Calculated properties

1. tetragonal NaLa2CuTe6 (No. 129): r2SCAN meta-GGA total magnetic moment per formula unit 0.00 μB
2. tetragonal Co2RhNi2Al5 (No. 99): WC (remark: doubtful; another spin order may be lower) total magnetic moment per formula unit 0.86 μB
3. monoclinic Na5Mg6Zn4Al5S20 (No. 7): r2SCAN meta-GGA total magnetic moment per formula unit 0.00 μB
4. tetragonal BaY3In4 (No. 123): DFT (PBE) total magnetic moment per formula unit 0.00 μB
5. trigonal Re2VS4Te2 (No. 156): HSE06+D3(BJ) (remark: another spin order may be lower) total magnetic moment per formula unit 2.00 μB
6. LaCoPtSi2 (P4/nmm): DFT (PBEsol) total magnetic moment per formula unit 0.41 μB
7. Cs16Hg7SnI8Br24 (Cm): HSEsol total magnetic moment per formula unit 0.00 μB
8. hexagonal SmRhSn (No. 189): r2SCAN meta-GGA (remark: 4f moments left out) total magnetic moment per formula unit 0.00 μB
9. tetragonal La2Mn3AuSi4 (No. 115): DFT-LDA (remark: doubtful; another spin order may be lower) total magnetic moment per formula unit 5.44 μB
10. tetragonal Ru2Si (No. 139): r2SCAN meta-GGA total magnetic moment per formula unit 0.00 μB
11. LiCd13Ti6Cl38 (R-3): r2SCAN+U+rVV10 (remark: the magnetic order is undecided) total magnetic moment per formula unit 12.56 μB
12. orthorhombic ZrAs2O5 (No. 60): r2SCAN+rVV10 total magnetic moment per formula unit 0.00 μB